{"formula": "Ti6Si2C", "sg": "P-62m", "xc": "r2SCAN", "unit-cell volume [Å³]": 126.8, "number of atoms in the cell": 9}
{"formula": "intermetallic LiGa3", "sg": "Pm-3m", "xc": "rev-vdW-DF2", "unit cell volume [Å³]": 66.41, "number of formula units Z": 1}
{"formula": "AuAsO4", "sg": "C2/c", "xc": "r2SCAN", "unit cell volume (Z = 4) [Å³]": 368.4, "volume per atom [Å³]": 15.35}
{"formula": "scandium gallium nitride (ScGaN2)", "sg": "Pmc2_1", "xc": "PBEsol", "unit-cell volume (8 atoms) [Å³]": 101.4}
{"formula": "SnGe9Si2", "sg": "P-4m2", "xc": "PET-OMAD-S (machine-learned potential)", "volume of the unit cell [Å³]": 277.5, "number of atoms in the cell": 12}
{"formula": "lanthanum iridium silicide (LaIrSi3)", "sg": "I4mm", "xc": "r2SCAN", "volume of the conventional unit cell [Å³]": 181.4, "number of formula units Z": 2}
{"formula": "barium titanium nitride (Ba5Ti2N6)", "sg": "P-1", "xc": "r2SCAN", "cell volume (Z = 2) [Å³]": 522.6}
{"formula": "intermetallic Li2Sn5", "sg": "P4/mbm", "xc": "r2SCAN", "conventional cell volume [Å³]": 329.1, "number of formula units Z": 2}
{"formula": "intermetallic Pt10NiPd", "sg": "P2/m", "xc": "HSE06", "remark": "doubtful", "unit cell volume [Å³]": 181.8, "number of formula units Z": 1}
{"formula": "MgO2", "sg": "Pa-3", "xc": "r2SCAN+rVV10", "unit cell volume (12 atoms) [Å³]": 112.1, "volume per atom [Å³]": 9.340}
{"formula": "InSiO3", "sg": "P-31m", "xc": "LDA", "volume of the conventional unit cell [Å³]": 131.9, "number of atoms in the cell": 10}
{"formula": "intermetallic Ta5Mo4Ir", "sg": "P4/mmm", "xc": "r2SCAN", "cell volume V [Å³]": 165.6, "number of atoms in the cell": 10}
{"formula": "barium tantalum sulfide (BaTaS3)", "sg": "P6_3/mmc", "xc": "PBEsol", "unit-cell volume (10 atoms) [Å³]": 224.4, "volume per atom [Å³]": 22.44}
{"formula": "TiB (titanium monoboride)", "sg": "Pnma", "xc": "CHGNet 0.3.0 (machine-learned potential)", "unit cell volume [Å³]": 85.78, "number of atoms in the cell": 8}
{"formula": "hafnium zirconium oxide (HfZr5O6)", "sg": "P-6", "xc": "PBEsol", "unit-cell volume (Z = 1) [Å³]": 150.1}
{"formula": "strontium tin selenide (Sr2SnSe5)", "sg": "P2_12_12", "xc": "PBE0", "cell volume [Å³]": 1772, "number of atoms in the cell": 64}